Computed values

Calculations on SnNb3S6 [P6322] with PBEsol with spin–orbit coupling yield a resistivity ρ at 300 K of 55.0 uOhm cm.
With DFT-r2SCAN, we obtain for ordered Sr0.5Ca1.5Ga [Pmc21] a real part of the dielectric constant at a wavelength of 633 nm of -3.1 and an imaginary part of the dielectric function at 633 nm of 17.
With r2SCAN+rVV10, we obtain for tetragonal PbTiO3(100) covered by cubic TiPtGe(110) a work of interfacial separation of 1.83 J m⁻², a minimum atom–atom distance between film and substrate of 1.82 Å and an interface dipole (ID) of 1.70 eV.
With HISS+SOC, we obtain for Ta4Ru [I4/m] a calculated electronic band gap of 0.00 eV.
With r2SCAN with HSE06 band edges, we obtain for a hydrogen interstitial in Y6WO12 [R-3] (at the chemical potential limit most favorable to the defect) a defect formation energy ΔH_D,q (q = +1, E_F = E_V) of -1.84 eV, a defect formation energy ΔH_D,q (q = 0, E_F = E_V) of 1.89 eV and a defect formation energy ΔH_D,q (q = -1, E_F = E_V) of 5.24 eV.
Calculations on C8H8EuNO9 [P-1] with r2SCAN+rVV10 shifted to the HSE06 gap yield a calculated energy difference ΔE (absorption onset minus band gap) of 0.00 eV, a direct absorption edge (α = 10 μm⁻¹) of 5.86 eV, a coefficient of direct absorption for 589 nm light of 0.00 per μm and a theoretical maximum power conversion efficiency of a 0.5 μm thick solar cell from direct absorption of 8.4 %.
Calculations on Sn2Bi2Te4S [Cm] with DFT-PBEsol yield a calculated electronic band gap of 0.00 eV.
With r2SCAN+U, we obtain for MgNi2O3(O2) [Cmcm] an average Bader charge of Mg of 1.76 e, an average Bader charge of Ni of 1.38 e and an average Bader charge of O of -0.90 e.
When SnS (phase not stated) is measured, the band gap is 1.11 eV (single crystal, 77 K, indirect, infrared transmission). With DFT-HSE06, we obtain for beta-SnS [Cmcm] a calculated electronic band gap of 0.56 eV.
With N12, we obtain for full-Heusler NbNi2Ga a volume of 12.9 Å^3/atom.
Calculations on Mo3Ni [Pm-3n] with EAM (force field) yield a G_Hill of 94.09 GPa, an aggregate Young's modulus Y (VRH) of 243.8 GPa, a single-crystal elastic constant C11 of 384.3 GPa, a single-crystal elastic constant C12 of 105.7 GPa, a single-crystal elastic constant C44 of 72.01 GPa and a Poisson's ratio from the Hill-averaged bulk and shear moduli of 0.295.
With DFT (LDA), we obtain for Ag2Al [Pmmn] (-1.5% isotropic strain within the (001) plane) a volume of 15.5 Å^3/atom.
With r2SCAN+rVV10, we obtain for Ba5Sb3H [I4/mcm] an energy above the ground-state hull of 15 meV/atom, an E_coh of 3.64 eV atom⁻¹, a calculated density of 5.15 g cm⁻³ and a ΔE_f with SOC of -1.217 eV atom⁻¹.
With DFT-r2SCAN, we obtain for Ta4Cr3 [I4/mmm] a density of states N(E) averaged over approximately E_F ± 0.2 eV of 1.148 states/eV per atom.
Calculations on ScReAl [Cmcm] with DFT-r2SCAN yield a formation energy from the elements of -0.48 eV atom⁻¹.
With DFT-r2SCAN, we obtain for Sr4NF5 [Immm] a mean on-site interatomic force constant (IFC) for Sr of 124 N/m, a mean on-site interatomic force constant (IFC) for N of 109 N/m and a mean on-site interatomic force constant (IFC) for F of 65 N/m.
Calculations on RbAu [P63/mmc] with DFT-r2SCAN yield a formation energy from the elements of -0.24 eV atom⁻¹.
With DFT-r2SCAN, we obtain for Rh12IrPt3 [P4/mmm] a product of resistivity and electron mean free path along the least favourable axis of 5.40 ×10⁻¹⁶ Ω m².
With DFT-r2SCAN, we obtain for Y2Ni2Ge3 [Cmcm] a Ge 4p PDOS per atom integrated over occupied states of 3.0 and a barycentre of the filled part of the Ge 4p band referenced to the Fermi energy of -3.29 eV.
Calculations on cubic GeTe [Fm-3m] with DFT-HSE06 yield a HSE06 conduction-band complexity factor of 5.6, a HSE06 electron effective mass along the lightest direction of 0.09 m_e, a maximum eigenvalue of the electron effective mass tensor at the HSE06 level of 0.09 m_e, a smallest HSE06-calculated vertical energy difference between the electron band and the next band near the CB edge of 0.15 eV, an assured electron complexity factor (HSE06) of 5.6 and an assured electron DOS mass m_de calculated with the HSE06 hybrid functional of 0.29 m_e.
Calculations on a (100)-oriented RbCa2Cl5 surface [Immm] (10.5 Å thick layer) with HSE12 yield a calculated electronic band gap of 5.79 eV.
With HSE06 with spin–orbit coupling, we obtain for holes in Ca2Mg2As2O [I4/mmm] a Seebeck coefficient (1e+18 cm⁻³ doping, 900 K) of 719 μV/K, a Seebeck coefficient (1e+19 cm⁻³ doping, 900 K) of 521 μV/K, a Seebeck coefficient (1e+20 cm⁻³ doping, 900 K) of 329 μV/K and a Seebeck coefficient (1e+21 cm⁻³ doping, 900 K) of 172 μV/K.
Measurements on Y2O3 (Ia-3) find a thermal conductivity of 13.5 W/(m K) (approximate value). Measurements on Y2O3 (cubic, Ia-3) find a thermal conductivity of 13.5 W/(m K) (single crystal, 300 K). Calculations on monoclinic Y2O3 [C2/m] (at 300 K) with DFT-r2SCAN yield a lattice thermal conductivity (κ_l) along [100] of 4.4 W/m·K, a phonon thermal conductivity along b of 5.3 W/m·K and a c-axis lattice thermal conductivity of 4.0 W/m·K.
Calculations on YScIn2N4 [P2/m] with DFT (LDA) yield a calculated electronic band gap of 1.79 eV.
With DFT-r2SCAN, we obtain for a (0001)-oriented HfMnGe surface [P-62m] a γ_surf of 2.12 J m⁻².
With r2SCAN+rVV10, we obtain for C8H11NO7 [P-1] a C 2p PDOS per atom integrated over occupied states of 2.4, a carbon 2p band centre (filled states only, valence band top at zero) of -5.79 eV, a H 1s PDOS per atom integrated over occupied states of 0.5, a hydrogen 1s band centre (filled states only, valence band top at zero) of -8.00 eV, an O 2p PDOS per atom integrated over occupied states of 4.7 and an oxygen 2p band centre (filled states only, valence band top at zero) of -4.81 eV.
Calculations on La2Pt4BiSb3 [P-4m2] with DFT-r2SCAN yield a R(450 nm) of 47 %, a R(550 nm) of 52 %, a R(633 nm) of 51 % and a R(650 nm) of 51 %.
With r2SCAN+rVV10, we obtain for LaMg3Sb3 [R-3] (temperature: 600 K) a percentage ratio of third-order to harmonic forces under classical thermal sampling of 29, a percentage contribution of four-phonon processes to the scattering of heat-carrying phonons of 10 and a percent of lattice heat conduction due to interband phonon tunneling of 9.
Calculations on Hf2ON2 [P1] with DFT-HSE06 yield a calculated min. direct gap of 3.21 eV, a calculated electronic band gap E_g with SOC included of 3.00 eV and a calculated direct band gap with SOC of 3.21 eV.
Calculations on a neutral tantalum-on-tungsten antisite (site 1 of 2) in TaW4N5 [Cm] (30-site supercell, all Δμ = 0 relative to the elemental phases) with DFT-PBEsol yield a formation energy E_f of -2.15 eV.
Calculations on Ni substituting for Cu in ScCu4In [F-43m] (1 in 16) with DFT-HSE06 yield an energy of substitution of 0.10 eV.
Calculations on Ca2PtSi3 [P6/mmm] with DFT-r2SCAN yield a formation energy from the elements of -0.85 eV atom⁻¹.